Simulation summary

With MACE-MPA-0 (machine-learned potential), we obtain for NiTaTi2 in P4/mmm (remark: doubtful: it relaxed to a cell whose proportions differ from the given one's by over 8%) a unit-cell volume of 62.15 Å³ and a number of atoms in the cell of 4.